Simulation summary

Within HSE06 with r²SCAN's spin-orbit shift, the LaOCl/BiTeBr vdW heterojunction is found to have a theoretical Eg(top layer) of 5.90 eV.

the antimonene/BiClTe vdW heterojunction was studied in HSE06 with r²SCAN's spin-orbit shift, where its theoretical Eg(top layer) equals 1.47 eV.

the SnSe₂/BiTeCl vdW heterojunction was studied in HSE06 with r²SCAN's spin-orbit shift, where its theoretical Eg(top layer) equals 1.45 eV.

Within HSE06 with r²SCAN's spin-orbit shift, LaOBr on BiITe is found to have a theoretical Eg(top layer) of 5.54 eV.